tetragonal LaRu$_{2}$Al$_{2}$B [#123]; DFT (r2SCAN); reflection dip wavelength λ$_{dip}$: 700 nm; minimum reflectance of the dip: 41 %